Computed values

With r2SCAN, we obtain for the (11-1) face of Co3Sc2Si5 (No. 15) a surface energy σ of 1.77 J/m^2.

With r2SCAN, we obtain for the (110) surface of NaFeGe2O6 (C2/c) (13.1 Å film) (remark: not the ground state) a surface energy σ of 0.68 J/m^2.

With r2SCAN, we obtain for the (103) face of Ni2SrSb2 (No. 139) (spin-unpolarized) a surface energy σ of 0.55 J/m^2.

Calculations on the (11-20) face of Al4AgCo2 (No. 166) (4.2 Å thick film) with MS0 (remark: doubtful: it includes the strain energy of another functional's geometry) yield a surface energy σ of 1.49 J/m^2.

With r2SCAN, we obtain for the (001) face of BiSr2BaIBr2 (No. 123) a surface energy σ of 0.20 J/m^2.

With r2SCAN, we obtain for the (001) face of VMg2O3 (No. 71) a surface energy σ of 1.19 J/m^2.

With r2SCAN, we obtain for the (111) face of IrCo3Zn2S8 (No. 212) (spin-unpolarized) (remark: may be polar) a surface energy σ of 1.22 J/m^2.

Calculations on the (110) face of ZnAuPd2 (No. 225) (6.6 Å thick film) with HSE06 (remark: doubtful: it includes the strain energy of another functional's geometry) yield a surface energy σ of 1.15 J/m^2.

Calculations on the (111) face of AlNi20B14 (No. 225) (spin-unpolarized) with r2SCAN yield a surface energy σ of 2.15 J/m^2.

With r2SCAN, we obtain for the (100) face of MgSrF4 (No. 36) (MgSrF4 termination above MgSrF4) a surface energy σ of 0.75 J/m^2.

With PET-OMAD-S (machine-learned potential), we obtain for the (100) surface of ScZr7 (Immm) (7.8 Å film) a surface energy σ of 1.79 J/m^2.

Calculations on the (110) face of SnPtTh (No. 216) (SnPtTh termination above SnPtTh) with r2SCAN yield a surface energy σ of 1.42 J/m^2.